First-principles data

| Compound | Space group | System | Method | Remark | Result |
|---|---|---|---|---|---|
| Y4PtGa3 | Imm2 | under an applied pressure of 2 GPa | hybrid DFT (HSE06) | - | theoretical band gap 0.0 eV |
| melt-quenched amorphous In0.72Zn0.22W0.06O1.48 | - | - | r2SCAN+rVV10 | a learned potential made the glass | density ρ 6.708 g/cm³; E 98.858 GPa; mean coordination of the cations 5.293; average bond length 2.112 Å; formation energy per atom -1.777 eV per atom |